With PET-MAD-S 1.6+D3(BJ) (machine-learned potential), we obtain for InSbSeTe<sub>2</sub> (#160) a unit-cell volume (hexagonal axes) of 446.1 Å³ and a number of atoms in the cell of 15.
With PBEsol, we obtain for Y<sub>4</sub>CN (#74) a unit-cell volume (Z = 4) of 506.0 Å³.
With LDA, we obtain for ZrO<sub>2</sub> (#137) a unit-cell volume of 64.60 Å³ and a number of formula units Z of 2.
Calculations on In<sub>3</sub>GaO<sub>6</sub> (#146) with MACE-MPA-0 (machine-learned potential) yield a unit-cell volume (hexagonal axes) of 370.1 Å³, a number of formula units Z of 3 and a volume per atom of 12.34 Å³.
With MACE-MPA-0 (machine-learned potential), we obtain for K2TaNbO6 (P4/mmm) a unit-cell volume of 132.2 Å³ and a number of atoms in the cell of 10.
With r²SCAN, we obtain for B<sub>2</sub>NAs (#156) a unit-cell volume (4 atoms) of 39.15 Å³ and a volume per atom of 9.787 Å³.
Calculations on ScPt<sub>2</sub>Pb (#63) with PBEsol yield a unit-cell volume of 306.2 Å³ and a number of atoms in the cell of 16.
With r²SCAN, we obtain for ZrTi<sub>2</sub>O<sub>6</sub> (#162) a unit-cell volume (9 atoms) of 99.63 Å³.
Calculations on LiHoSe<sub>2</sub> (#166) with PBEsol yield a unit-cell volume (hexagonal axes) of 264.4 Å³ and a number of formula units Z of 3.
Calculations on Sc2RuAlO6 (R-3) with PBEsol yield a unit-cell volume (hexagonal axes, 30 atoms) of 314.2 Å³ and a volume per atom of 10.47 Å³.
With r²SCAN, we obtain for Cr<sub>2</sub>O<sub>3</sub> (#71) (remark: not the ground state) a unit-cell volume (Z = 2) of 103.7 Å³.
With PBE, we obtain for NbO<sub>2</sub> (#141) a unit-cell volume of 144.2 Å³ and a number of formula units Z of 4.
With r²SCAN, we obtain for orthorhombic TaNbCu₂Al₂ (Amm2, orthorhombic) a unit-cell volume of 346.6 Å³ and a number of formula units Z of 4.
With MACE-MPA-0+D3(BJ) (machine-learned potential), we obtain for HfZrSi<sub>2</sub>O<sub>8</sub> (#82) a unit-cell volume of 238.2 Å³ and a number of formula units Z of 2.
Calculations on PbHg2Cl8 (C2/m) with HSE06+D3 yield a unit-cell volume of 606.3 Å³ and a number of formula units Z of 2.
Calculations on MgBe<sub>3</sub>P<sub>2</sub>N<sub>6</sub> (#1) with LDA yield a unit-cell volume of 100.5 Å³, a number of formula units Z of 1 and a volume per atom of 8.372 Å³.
With PBE, we obtain for MgSiN<sub>2</sub> (#156) a unit-cell volume of 44.38 Å³ and a number of atoms in the cell of 4.
With r2SCAN+rVV10, we obtain for MgIn2Te4 (P-42m) a unit-cell volume (7 atoms) of 246.1 Å³.
Calculations on Se<sub>6</sub>Br<sub>3</sub>Cl (#1) with r2SCAN+D4 yield a unit-cell volume of 293.1 Å³, a number of atoms in the cell of 10 and a volume per atom of 29.31 Å³.
Calculations on GeTiO<sub>3</sub> (#148) with LDA yield a unit-cell volume (hexagonal axes, Z = 6) of 394.1 Å³.
Calculations on LaSb (#123) with PBEsol yield a unit-cell volume (Z = 1) of 59.39 Å³.
With CHGNet 0.3.0 (machine-learned potential), we obtain for Np (P4/nmm) (remark: doubtful: it relaxed to a cell whose proportions differ from the given one's by over 8%) a unit-cell volume (4 atoms) of 74.01 Å³.
With Stillinger-Weber (force field), we obtain for HgZnTe2 (P3m1) a unit-cell volume of 123.5 Å³ and a number of atoms in the cell of 4.
Calculations on Li2Pd (P6/mmm) with PBEsol yield a unit-cell volume of 40.55 Å³, a number of formula units Z of 1 and a volume per atom of 13.52 Å³.
With r²SCAN, we obtain for GdAg<sub>6</sub>Zn (#225) a unit-cell volume of 593.6 Å³ and a number of formula units Z of 4.
With MACE-MPA-0 (machine-learned potential), we obtain for SnCdTe2 (R-3m) a unit-cell volume (hexagonal axes) of 368.6 Å³, a number of atoms in the cell of 12 and a volume per atom of 30.72 Å³.
Calculations on Cs<sub>2</sub>AuCl<sub>4</sub> (#65) with HSEsol yield a unit-cell volume (28 atoms) of 948.6 Å³.
Calculations on MgSO4 (Cmcm) with SevenNet-0 (machine-learned potential) yield a unit-cell volume (Z = 4) of 298.7 Å³ and a volume per atom of 12.45 Å³.
With LDA, we obtain for Y2HfTi3Ir4 (C222) a unit-cell volume of 375.7 Å³ and a number of formula units Z of 2.
With HSE06, we obtain for TaIrO4 (C2/m) a unit-cell volume (24 atoms) of 314.5 Å³ and a volume per atom of 13.10 Å³.
With PBE, we obtain for BaYBi (I4/mmm) a unit-cell volume (Z = 4) of 457.4 Å³.
With r2SCAN+rVV10, we obtain for LiHgZn<sub>2</sub>BS<sub>5</sub> (#1) a unit-cell volume of 184.3 Å³ and a number of formula units Z of 1.